First-principles data

With DFT-r2SCAN, we obtain for Cu6AlGe in Pmm2 a magnitude of the Ge quadrupole coupling constant of 11.0 MHz and a max. NQR freq. (Ge) of 1.83 MHz. With DFT-r2SCAN, we obtain for CuAlTiS₄ in Imma a 44 component of the elastic stiffness tensor in Voigt notation of 57.3 GPa, a 55 component of the elastic stiffness tensor in Voigt notation of 51.8 GPa and a 66 component of the elastic stiffness tensor in Voigt notation of 30.8 GPa. Calculations on Hf₂GaC in R3m with WC (remark: doubtful: it includes the strain energy of another functional's geometry) yield a total energy with respect to the P63/mmc structure of 33.31 meV atom⁻¹. Calculations on an Agᵢ center in HgZn₃Te₄ in Pmn2₁ with the study of a defect in DD-RSH-CAM (with r2SCAN+rVV10's lattice and size correction) yield a donor level below the CBM (DD-RSH-CAM) of 0.04 eV, a defect acceptor ionization energy EA − EV from DD-RSH-CAM of 2.05 eV and a distance of the deepest charge transition level from the closer band edge, calculated with DD-RSH-CAM of 0.04 eV. Calculations on NiSi2 in Pnnm with DFT-r2SCAN yield a lowest zone-centre optic mode frequency (negative when imaginary) of 37.14 cm^-1. Calculations on Ba₃Au₂Zn₃ in Cmcm with DFT-r2SCAN yield an E_f of -0.5 eV per atom. Calculations on SrRh₆Sn₃P in P6̄m2 with r2SCAN-L (remark: doubtful: it includes the strain energy of another functional's geometry) yield an E_f of -0.6 eV per atom. With DFT-r2SCAN, we obtain for SrGeF6 in R-3m a computed Eg^dir of 6.843 eV. Calculations on Ta5Nb6Au in Immm with DFT-r2SCAN (remark: metallic, and in good metals electrons carry most of the heat) yield a ratio of bulk modulus to shear modulus of 4.01, a vl of 4.44 km s⁻¹, a transverse speed of sound of 1.92 km s⁻¹, a Debye-averaged speed of sound of 2.17 km s⁻¹, a T_Debye of 247 K and a minimum lattice thermal conductivity κ_min of 0.67 W/(m·K). With DFT-r2SCAN, we obtain for KLa₄AsTe₄ in R3̄m an average volume per atom of 35 Å^3/atom. Calculations on Li₂ZnGe in F4̄3m with DFT-r2SCAN yield a 11 component of the elastic stiffness tensor in Voigt notation of 95.0 GPa, a 12 component of the elastic stiffness tensor in Voigt notation of 36.7 GPa and a 44 component of the elastic stiffness tensor in Voigt notation of 69.1 GPa. With DFT-r2SCAN, we obtain for La₂OS₂ in Cmc2₁ (T/K = 300) a lattice contribution to the thermal conductivity of 2.2 W/(m·K), an isotopically pure κph of 2.2 W/(m·K), a κL at 100 nm grain size of 1.7 W/(m·K), a thermal diffusivity due to phonons of 1.4 mm²/s, an isochoric heat capacity Cv of 1.64 MJ/(m³ K) and a heat-capacity-weighted relative anharmonic linewidth (% of phonon frequency) of 3.4. Calculations on CaO₂ in Pna2₁ with DFT-r2SCAN yield a shear modulus μ of 50.7 GPa, an E-modulus of 130 GPa, a Poisson's ratio of 0.28, a volumetric mass density of 3.22 g/cm^3, a bulk modulus B of 101 GPa and a universal anisotropic index of 0.18. Measurements on CaO2 (I4/mmm) find a density of 3.23 g/cm³. Calculations on YMg3Ir in P21/m with DFT-r2SCAN yield an average volume per atom of 22 Å^3/atom. With r2SCAN+rVV10 shifted to the HSE06 gap, we obtain for SnGeSe3 in P21/c a principal refractive index at 589 nm (7° from a) of 3.61, an index of refraction along b at a wavelength of 589 nm of 3.63 and a RI at 589 nm (close to the ab-plane normal) of 3.83. With DFT-r2SCAN, we obtain for V₅Fe₆Sn in Immm a principal EFG component Vzz at the Sn site of -2.27 ×10²¹ V/m² and an asymmetry parameter of the electric field gradient at Sn of 0.00. With r2SCAN+rVV10, we obtain for PbMgSe₂ in Pmmn an average volume per atom of 29 Å^3/atom. Calculations on ScGaAlN₃ in I4mm (under 16 GPa) with DFT-r2SCAN yield a cell length a of 2.991 Å, a c-axis lattice parameter of 12.41 Å, a volumetric mass density of 5.492 g/cm^3, an avg. NN distance rNN of 1.999 Å, a minimum distance from Sc to its nearest neighbors of 2.116 Å and a longest Sc–X distance (X = first-shell neighbor) of 2.159 Å. With DFT-r2SCAN, we obtain for a (411) slab of Y₁₂Ni₆Pb in Im3̄ a surface energy σ of 1.2 J/m2. Calculations on LaPS in Pnma (T/K = 300) with DFT-r2SCAN yield a median velocity of phonons carrying heat along the best-conducting direction of 2.0 km s⁻¹ and a median phonon scattering time for heat-carrying modes in the direction of best heat conduction of 12 ps. Calculations on YBi3O4Se2 in Amm2 (-0.5% biaxial strain in the (001) plane) with DFT-PBEsol yield an average volume per atom of 18 Å^3/atom. With DFT-r2SCAN, we obtain for Pb₅SnTe₆ in C2/m (+2.25% equibiaxial strain in (100)) (remark: without LO-TO splitting) a top zone-centre optical mode of 104 cm^-1. With DFT-r2SCAN, we obtain for Sc₄NBrCl₄ in C2/m a principal EFG component Vzz at the N site of -1.52 ×10²¹ V/m², a magnitude of the N quadrupole coupling constant of 0.750 MHz, a max. NQR freq. (N) of 0.581 MHz, a principal EFG component Vzz at the Br site of -19.6 ×10²¹ V/m² and an asymmetry parameter of the electric field gradient at Br of 0.98. With DFT-PBEsol, we obtain for Cu₂HgSiSSe₃ in Cm a bulk modulus of 72 GPa.